Computed values

We ran r2SCAN on YScAg2 [P4/mmm] and found that its Y 4d partial density of states at the Fermi level per eV per Y atom is 0.76, its Sc 3d partial density of states at the Fermi level per eV per Sc atom is 0.93 and its Ag 4d partial density of states at the Fermi level per eV per Ag atom is 0.057.